formula & symmetry & theory & result \\
\hline
Th5Co2 & C2/c, #15 & r2SCAN meta-GGA & unit cell volume (Z = 4) 731.1 Å³; volume per atom 26.11 Å³ \\
In5P3As2 & I-4m2 & r2SCAN meta-GGA & unit cell volume (20 atoms) 536.4 Å³ \\
LaSF & P4/nmm, #129 & HSE06 hybrid DFT & unit cell volume 113.7 Å³; number of formula units Z 2 \\
Ag5Al2 & P-1 & DFT (PBEsol) & unit cell volume (Z = 1) 113.2 Å³ \\
BN & F-43m & r2SCAN meta-GGA & unit cell volume (Z = 4) 47.17 Å³ \\
TlV3O6(SeO3)2 & P63, #173 & r2SCAN meta-GGA & unit cell volume (36 atoms) 506.2 Å³ \\
Ba2Cu2O3 & C2/m & r2SCAN meta-GGA & unit cell volume 295.5 Å³; number of atoms in the cell 14 \\
TiCoSi & Pnma, #62 & PET-MAD-S 1.6 (machine-learned potential) & unit cell volume (Z = 4) 153.5 Å³ \\
Cs2Al2As2S & C2/m, #12 & DFT-LDA & unit cell volume (Z = 2) 388.1 Å³; volume per atom 27.72 Å³ \\
Hf4IrRh3As4 & P-43m, #215 & PET-OMAD-S+D3(BJ) (machine-learned potential) & unit cell volume (Z = 1) 213.3 Å³ \\
L12 Fe3Al & - & PET-OMat-S (machine-learned potential) & unit cell volume 48.66 Å³; number of atoms in the cell 4; volume per atom 12.16 Å³ \\
SiSe2 & I-42d, #122 & HSE06 hybrid DFT & unit cell volume 2529 Å³; number of formula units Z 16; volume per atom 52.69 Å³ \\
WCo & Pm-3m, #221 & WC & unit cell volume (Z = 1) 26.29 Å³; volume per atom 13.14 Å³ \\
HfPd8Zn2 & C2/m, #12 & r2SCAN meta-GGA & unit cell volume 330.9 Å³; number of formula units Z 2; volume per atom 15.04 Å³ \\
Rh6Zn5P & Immm, #71 & r2SCAN meta-GGA & unit cell volume (24 atoms) 314.6 Å³ \\
TaPt2Ni & I-4m2 & MACE-MPA-0 (machine-learned potential) & unit cell volume (8 atoms) 119.2 Å³; volume per atom 14.90 Å³ \\
Sc2SSe2 & Immm & r2SCAN meta-GGA & unit cell volume (10 atoms) 232.7 Å³; volume per atom 23.27 Å³ \\
C14 Laves phase NbFe2 & P63/mmc, #194 & SevenNet-0 (machine-learned potential) & unit cell volume 156.3 Å³; number of formula units Z 4 \\
IrCoNi4Al6 & I4mm & optB88-vdW & unit cell volume (Z = 2) 295.4 Å³ \\
MnPd2Cu & I4/mmm, #139 & r2SCAN meta-GGA & unit cell volume (8 atoms) 112.4 Å³ \\
Cs2CuPdI5 & Pmm2 & r2SCAN+rVV10 & unit cell volume 343.3 Å³; number of formula units Z 1 \\
SrO2 & C2, #5 & r2SCAN meta-GGA & unit cell volume (30 atoms) 458.1 Å³ \\
GaAlF4 & P4/mmm, #123 & r2SCAN+rVV10 & unit cell volume 79.08 Å³; number of formula units Z 1 \\
Sc8PtZn2 & C2/m, #12 & r2SCAN meta-GGA & unit cell volume (Z = 2) 465.7 Å³ \\